Calculated properties

With r²SCAN+rVV10, we obtain for a random alloy of Mo0.889W0.111Se2 in P63/mmc an average Mo–Se nearest-neighbor distance of 2.53 angstrom and an average W–Se nearest-neighbor distance of 2.53 angstrom.